{"formula": "KCeIO6", "sg": "P312", "xc": "HSE06", "calculated minimum direct band gap [eV]": 3.84}
{"formula": "KLiO2", "sg": "P63/mmc", "xc": "HSE06", "calculated minimum direct band gap [eV]": 3.51}
{"formula": "calcite-type barium carbonate", "xc": "PBE0", "calculated minimum direct band gap [eV]": 6.75, "density [g/cm³]": 3.84, "decomposition energy ΔEd (compound minus competing phases) [meV/atom]": 54, "lab value": "BaCO3 (Pnma): density = 4.308 g/cm³"}
{"formula": "Cd3 K1 Li1 S4", "sg": "R3m, no. 160", "xc": "HSEsol", "calculated minimum direct band gap [eV]": 2.25}
{"formula": "Bi1 Br1 O4 Y4", "sg": "Imma, no. 74", "xc": "HSE06", "calculated minimum direct band gap [eV]": 1.88}
{"formula": "Cs2 O6 Pa1 Ta1", "sg": "Fm-3m, no. 225", "xc": "HSE06", "calculated minimum direct band gap [eV]": 4.63}
{"formula": "Li2MnFe2O5", "sg": "P1", "xc": "r2SCAN", "calculated minimum direct band gap [eV]": 1.53}
{"formula": "As3 Br1 Hg2", "sg": "C2/c, no. 15", "xc": "HSE06", "calculated minimum direct band gap [eV]": 1.81, "density [g/cm³]": 7.44, "decomposition energy ΔEd (compound minus competing phases) [meV/atom]": 3}
{"formula": "F6 K2 Ni1 Pd1", "sg": "P4/m, no. 83", "xc": "r²SCAN+U", "calculated minimum direct band gap [eV]": 2.05}
{"formula": "BiTeI (bismuth telluroiodide)", "sg": "P3m1, no. 156", "xc": "HSE06", "calculated minimum direct band gap [eV]": 1.60, "lab value": "BiTeI (P-3m1): band gap = 0.38 eV"}
{"formula": "AgF3 (silver trifluoride)", "sg": "R-3c, no. 167", "xc": "HSE06", "calculated minimum direct band gap [eV]": 2.38, "density [g/cm³]": 4.48}
{"formula": "K2PdTe2", "sg": "Immm", "xc": "HSE06", "calculated minimum direct band gap [eV]": 1.93}
{"formula": "Li3Ni4O8", "sg": "R-3", "xc": "r²SCAN+U", "calculated minimum direct band gap [eV]": 0.96}
{"formula": "Ca5 I2 Se4", "sg": "P-3m1, no. 164", "xc": "HSE06", "calculated minimum direct band gap [eV]": 4.03}
{"formula": "bulk Janus 2H-molybdenum sulfide selenide", "xc": "HSE06", "calculated minimum direct band gap [eV]": 1.96}
{"formula": "Ag1 Cs2 F6 Tl1", "sg": "Fm-3m, no. 225", "xc": "r²SCAN+rVV10", "calculated minimum direct band gap [eV]": 1.06}